DFT results

MACE-MPA-0 (machine-learned potential) gives Ba₃CaO₄ [Cmmm] a volume of the conventional unit cell of 318.5 Å³ and a number of atoms in the cell of 16.
r²SCAN+U gives YCr(BO₃)₂ [R3̄] a volume of the conventional unit cell (hexagonal axes, Z = 3) of 305.7 Å³.